When orthorhombic Bi3O7Ru in C2221 is calculated with DFT-r2SCAN, the distance to the convex hull is 14 meV per atom, the cohesive energy is 4.24 eV atom⁻¹, the density ρ is 8.90 g/cc and the formation enthalpy with spin-orbit coupling is -1.100 eV atom⁻¹.
We ran DFT-PBEsol on orthorhombic Cu2S3Si in Cmc21 and found that its V/N is 17 A^3/atom.
When an Al vacancy defect in zinc aluminate spinel in Fd-3m is calculated with r2SCAN with HSE06 band edges, the zero-phonon line (ZPL) for electron capture at q = -2 is 3.01 eV, the average phonon energy for electron capture in charge state -2 is 72 meV and the PL peak position for radiative electron capture by the -2 charge state is 1.93 eV.
We ran DFT-r2SCAN on orthorhombic Ba2F6Sr in Immm (temperature: 300 K) and found that its lattice contribution to the thermal conductivity along a within one grain of size 100 nm is 3.4 W m-1 K-1, its lattice thermal conductivity along the b axis within a single 100 nm grain is 3.0 W m-1 K-1 and its lattice contribution to the thermal conductivity along c within one grain of size 100 nm is 3.0 W m-1 K-1.
We ran r2SCAN+U on Ni3(SeO3)3·H2O in P-1 and found that its calculated minimum direct band gap is 3.44 eV.
When hexagonal CuGe2La2Pd in P-6m2 (+2.4% uniaxial strain parallel to [1-100]) is calculated with DFT-r2SCAN, the unit-cell edge length a is 4.380 Å, the c-axis lattice parameter is 8.401 Å, the density ρ is 7.179 g/cc, the average nearest-neighbour interatomic distance is 2.743 Å, the minimum first-shell distance around La is 3.236 Å and the maximum first-shell bond length around lanthanum is 3.329 Å.
When the 119Sn Mössbauer spectrum of SnGe2Te2Se in Cmc21 is calculated with r2SCAN+rVV10, the chemical isomer shift of tin relative to SnO2 or CaSnO3 is 3.31 mm/s, the quadrupole splitting (QS) at the Sn site is 1.07 mm/s, the zz component of the Sn electric-field-gradient tensor in its principal axis system is -11.5 ×10²¹ V/m² and the quadrupole asymmetry parameter for tin is 0.90.
We ran DFT (LDA) on monoclinic PbSSeSn in P2/m (-0.8% isotropic strain within the (010) plane) and found that its calculated energy band gap is 0.0 eV.
When monoclinic BeCd4MgSe5Te in Cm is calculated with PET-OMat-S (machine-learned potential) (remark: without LO-TO splitting), the highest Γ-point phonon frequency is 455 cm-1.
When the (103) surface of V6TcRh in I4/mmm is calculated with DFT-r2SCAN, the surface energy is 3.3 J/m2.
When rhombohedral SSe3TeZn5 in R3m is calculated with DFT-r2SCAN, the V/N is 23 A^3/atom.
When N2O (solid, Pa-3) is measured, the density is 1.605 g/cm³ (78 K). We ran rev-vdW-DF2 on N2O in Pnma and found that its density ρ is 1.52 g/cc and its E_compound − E_competing phases is 190 meV per atom.
When the H interstitial in orthorhombic BiCuPdSe3 in P212121 (Δμ at the growth limit of lowest defect ΔH_f) is calculated with r2SCAN with HSE06 band edges (remark: further charges may be stable), the defect formation enthalpy with the Fermi energy at midgap is 1.24 eV.
We ran HSE06 + SOC on hole transport in orthorhombic AuLaO3Sr in Cmcm and found that its maximum power factor divided by relaxation time at 300 K is 11 ×10¹⁰ W/(m K² s), its maximum power factor divided by relaxation time at 600 K is 17 ×10¹⁰ W/(m K² s) and its maximum power factor divided by relaxation time at 900 K is 19 ×10¹⁰ W/(m K² s).
We ran DFT-r2SCAN on rhombohedral Ag2Li2Sb2Sr in R-3m and found that its imaginary part of the interband dielectric function at 3 eV is 12 and its imaginary part of the interband dielectric function at 5 eV is 7.9.
When tetragonal NbPd2Pt in I4/mmm is calculated with HISS, the average DOS within approximately ±0.4 eV of the Fermi level is 0.347 states/eV per atom and the mixing energy relative to NbPd3 and NbPt3 in the I4/mmm structure is -3.909 meV per atom.
When CaCu3S3 in R-3 is calculated with DFT-r2SCAN (remark: metallic, and in good metals electrons carry most of the heat), the ratio of bulk modulus to shear modulus is 2.35, the compressional wave velocity is 5.05 km s⁻¹, the sound velocity v_T (shear mode) is 2.63 km s⁻¹, the mean sound velocity v_m is 2.95 km s⁻¹, the T_D is 336 K and the κ_L,min is 0.84 W m-1 K-1.
We ran DFT-r2SCAN on monoclinic Mg11PdY(001) in C2/m (half a layer of MgPd termination above 2 Mg) and found that its perpendicular relaxation of the outermost magnesium atoms away from the slab's central plane is 0.02 Å and its perpendicular relaxation of the outermost palladium atoms away from the slab's central plane is -0.83 Å.
When trigonal Hg5Se2Te4Zn in P3m1 is calculated with WC (remark: doubtful: it includes the strain energy of another functional's geometry), the formation energy is -0.2 eV atom⁻¹.
We ran DFT-r2SCAN on tetragonal Hf3InPt12 in P4/mmm (remark: metallic, and in good metals electrons carry most of the heat) and found that its ratio of bulk modulus to shear modulus is 2.43, its compressional wave velocity is 4.38 km s⁻¹, its sound velocity v_T (shear mode) is 2.26 km s⁻¹, its mean sound velocity v_m is 2.53 km s⁻¹, its T_D is 298 K and its κ_L,min is 0.78 W m-1 K-1.
We ran DFT-r2SCAN on SmPO4 in P6422 and found that its frequency of the most intense IR-active phonon is 1008 cm-1, its band strength A of the most intense IR absorption is 1803 km/mol, its total infrared absorption intensity is 4470 km/mol and its highest infrared-active longitudinal optical mode frequency is 1163 cm-1.
When orthorhombic AsIrS3 in Pnma is calculated with r2SCAN+rVV10, the density ρ is 6.51 g/cc, the E_compound − E_competing phases is 74 meV per atom and the cohesive energy is 4.34 eV atom⁻¹.
We ran r2SCAN + SOC on hole transport in monoclinic UO2(SeO3) (uranyl selenite) in P21/m and found that its maximum power factor divided by relaxation time at 300 K is 8.3 ×10¹⁰ W/(m K² s), its maximum power factor divided by relaxation time at 600 K is 15 ×10¹⁰ W/(m K² s) and its maximum power factor divided by relaxation time at 900 K is 20 ×10¹⁰ W/(m K² s).
We ran DFT-r2SCAN on spinel magnesium gallate(110) (half a layer of O termination above half a layer of Ga, half a layer of O and MgGaO2) and found that its surface energy is 1.8 J/m2.